Simulation summary

BaCeAuSe3 (Cmcm) was studied in r2SCAN+rVV10, where its formation energy equals -1.76 eV/atom.
Within r2SCAN+rVV10, C14H10Li2O6 (P21/c) is found to have a formation energy of -0.56 eV/atom.
orthorhombic Na2AcF5 (Cmcm) was studied in PBE0, where its formation energy equals -3.52 eV/atom.
Within r2SCAN+rVV10, orthorhombic FrAsS3 (Immm) is found to have a formation energy of -0.60 eV/atom.
Ca4MgRh (C2/c) was studied in r2SCAN meta-GGA, where its formation energy equals -0.21 eV/atom.
tetragonal CaYPd4Si2P2 (P4mm) ((1+1) SL) was studied in LAK (remark: doubtful: it includes the strain energy of another functional's geometry), where its formation energy equals -0.83 eV/atom.
Within r2SCAN meta-GGA, monoclinic Mg(HSeO3)2 (P2_1/c) is found to have a formation energy of -1.32 eV/atom.
Within SCAN+rVV10, Rb4IrO4 (C2/m) (remark: doubtful: it includes the strain energy of another functional's geometry) is found to have a formation energy of -1.39 eV/atom.
Within vdW-DF-C09, rhombohedral Na2CaGeCl6 (R3) is found to have a formation energy of -2.09 eV/atom.
Within r2SCAN+rVV10, CdInAlS4 (Imma) is found to have a formation energy of -0.90 eV/atom.
monoclinic Ti4NbWN6 (Cm) was studied in r2SCAN meta-GGA, where its formation energy equals -1.49 eV/atom.
monoclinic Zn2TaMoO6 (P2_1/m) was studied in r2SCAN+U, where its formation energy equals -2.23 eV/atom.